First-principles data

Task: estimate the a constant relaxation time in r2SCAN with spin-orbit coupling result for ZnPbP$_{8}$ (P4/nmm) (temperature: 600).
Answer: S (undoped, T = 600 K) -64 μV K⁻¹